First-principles data

- K$_8$Li$_5$Be$_7$AlF$_{30}$ (Pmm2): r2SCAN+rVV10 total magnetic moment per formula unit 0.00 μB
- CuCrTe$_2$ (P$\bar{4}$m2): LDA (remark: another spin order may be lower) net magnetic moment 3.0 μB per formula unit
- Fe$_7$Sn (I4/mmm): r2SCAN (remark: another spin order may be lower) net magnetic moment 18.35 μB per formula unit
- tetragonal gamma-lithium aluminate: r2SCAN total magnetic moment 0.00 μB per formula unit